r2SCAN predicts that monoclinic TlSbB2O6 (space group No. 9) has an electrons per atom (filled shells, Sb 5p) of 1.1, a band centre from the valence band top (filled shells, Sb 5p) of -5.61 eV, an electrons per atom (filled shells, B 2p) of 1.1, a band centre from the valence band top (filled shells, B 2p) of -5.06 eV, an electrons per atom (filled shells, O 2p) of 5.0 and a band centre from the valence band top (filled shells, O 2p) of -3.01 eV. r2SCAN predicts that triclinic SnBeTl2F6 (space group No. 1) has an electrons per atom (filled shells, Tl 6s) of 1.8, a band centre from the valence band top (filled shells, Tl 6s) of -2.83 eV, an electrons per atom (filled shells, Tl 6p) of 0.5, a band centre from the valence band top (filled shells, Tl 6p) of -3.35 eV, an electrons per atom (filled shells, Sn 5s) of 1.5 and a band centre from the valence band top (filled shells, Sn 5s) of -3.19 eV. r2SCAN gives cubic AuPdScY (space group No. 216) an electrons per atom (filled shells, Au 5d) of 9.6 and a band centre from the Fermi level (filled shells, Au 5d) of -5.31 eV. r2SCAN predicts that orthorhombic Ir11Mg6B6 (space group No. 47) has an electrons per atom (filled shells, Ir 5d) of 8.1, a band centre from the Fermi level (filled shells, Ir 5d) of -3.52 eV, an electrons per atom (filled shells, B 2p) of 2.6 and a band centre from the Fermi level (filled shells, B 2p) of -5.36 eV. r2SCAN gives LaAuZn (space group P-6m2) an electrons per atom (filled shells, Zn 3d) of 9.9 and a band centre from the Fermi level (filled shells, Zn 3d) of -7.46 eV. r2SCAN+rVV10 gives C7H7NS5 (space group P21/c) an electrons per atom (filled shells, S 3p) of 3.8 and a band centre from the valence band top (filled shells, S 3p) of -3.41 eV. r2SCAN predicts that tetragonal Pt12PdHf3 (space group No. 123) has an electrons per atom (filled shells, Hf 5d) of 2.9, a band centre from the Fermi level (filled shells, Hf 5d) of -3.98 eV, an electrons per atom (filled shells, Pd 4d) of 9.3, a band centre from the Fermi level (filled shells, Pd 4d) of -2.39 eV, an electrons per atom (filled shells, Pt 5d) of 8.9 and a band centre from the Fermi level (filled shells, Pt 5d) of -3.60 eV. r2SCAN+rVV10 gives triclinic C12H13NO5 (space group No. 2) an electrons per atom (filled shells, N 2p) of 3.5 and a band centre from the valence band top (filled shells, N 2p) of -7.01 eV. r2SCAN+rVV10 gives rhombohedral Ce3CaRb3Se8 (space group No. 166) an electrons per atom (filled shells, Rb 4p) of 6.0, a band centre from the Fermi level (filled shells, Rb 4p) of -11.07 eV, an electrons per atom (filled shells, Ce 5d) of 2.0, an electrons per atom (filled shells, Ce 4f) of 1.0, a band centre from the Fermi level (filled shells, Ce 4f) of -1.01 eV and an electrons per atom (filled shells, Se 4p) of 4.8. r2SCAN gives Zn2Ga8Al3 (space group Cmmm) an electrons per atom (filled shells, Al 3p) of 1.9 and a band centre from the Fermi level (filled shells, Al 3p) of -5.01 eV. r2SCAN predicts that monoclinic Ti2Cr4Cu3Se12 (space group No. 15) has an electrons per atom (filled shells, Cu 3d) of 9.7, a band centre from the Fermi level (filled shells, Cu 3d) of -2.14 eV, an electrons per atom (filled shells, Cr 3d) of 4.7, a band centre from the Fermi level (filled shells, Cr 3d) of -2.21 eV, an electrons per atom (filled shells, Ti 3d) of 2.6 and a band centre from the Fermi level (filled shells, Ti 3d) of -2.82 eV. r2SCAN+rVV10 predicts that Cs4HBr2F (space group P2/m) has an electrons per atom (filled shells, Cs 5p) of 6.0, a band centre from the valence band top (filled shells, Cs 5p) of -7.94 eV, an electrons per atom (filled shells, H 1s) of 1.6, a band centre from the valence band top (filled shells, H 1s) of -0.11 eV, an electrons per atom (filled shells, Br 4p) of 5.8 and a band centre from the valence band top (filled shells, Br 4p) of -1.89 eV.